Computed values

| formula | symmetry | method | remark | net magnetic moment [μB per formula unit] |
|---|---|---|---|---|
| TcGaGe | I4/mmm | DFT (r2SCAN) | - | 0.00 |
| GdGe39PSe32S7 | P1 | DFT (r2SCAN) | the magnetic order is undecided | 7.00 |
| Ag2CdSnSe2S2 | P2_1 | r2SCAN+rVV10 | - | 0.00 |
| Sr3ZrO5 | I4/mcm | r2SCAN+rVV10 | - | 0.00 |
| FeNiPt6 | P4/mmm | DFT (r2SCAN) | - | 6.12 |
| Tl3Cr(O2)4 | I-42m | r2SCAN+U | - | 0.00 |
| ScPd2Co | P4/mmm | PBEsol+SOC | - | 1.58 |
| Lu2ZnS4 | P-3m1 | r2SCAN+rVV10 | - | 0.00 |
| AcNiBi2 | P4/nmm | DFT (PBEsol) | - | 0.00 |
| FeCoSb4 | P2/m | DFT (PBEsol) | - | 0.37 |
| Ti3Mo2Au3C4 | P6_3/mmc | DFT (r2SCAN) | - | 0.00 |
| Hg2Mn2STe3 | Pmmm | DFT (r2SCAN) | another spin order may be lower | 9.83 |
| FeHgO | C2/m | DFT (PBEsol) | another spin order may be lower | 2.92 |
| SrAg2GeS4 | I-42m | DFT (r2SCAN) | - | 0.00 |
| TiMnP | Pnma | DFT (PBE) | - | 1.8 |
| Cr4TaN5 | P-6m2 | DFT (r2SCAN) | the magnetic order is undecided | 0.00 |
| BaRhPF | P4/nmm | DFT (PBE) | - | 0.00 |
| sodium manganese dioxide (NaMnO2) | P-1 | r2SCANh | - | 0.00 |
| BaSrRuTiO6 | I-4m2 | DFT (r2SCAN) | another spin order may be lower | 2.0 |
| AlB2-type vanadium diboride | - | optB88-vdW | - | 0.00 |
| SrCa3Pt | I4mm | DFT (r2SCAN) | - | 0.00 |
| MnRh4CuAl2 | P4/mmm | DFT (r2SCAN) | - | 0.00 |
| Hf2Zr3NiBi3 | P6_3/mcm | DFT (r2SCAN) | - | 0.00 |
| BaFeC2O6 | R-3c | DFT (r2SCAN) | another spin order may be lower | 4.0 |
| PbSc2S4 | Pnma | DFT (r2SCAN) | - | 0.00 |
| Rh5Cu | P4/mmm | DFT (r2SCAN) | - | 0.00 |
| Ta6O | C2/c | DFT (r2SCAN) | - | 0.00 |
| zircon-type ytterbium phosphate | - | HSEsol | in its own antiferromagnetic order | 0.00 |
| Ni2ZrGe | P21/c | DFT (r2SCAN) | - | 0.00 |
| Ni3Zn3Pb | Cmcm | DFT (r2SCAN) | - | 0.00 |
| TaNbMnRu3 | I4/mmm | DFT (PBEsol) | another spin order may be lower | 4.37 |
| MnIrGe2 | P6/mmm | DFT (r2SCAN) | another spin order may be lower | 2.01 |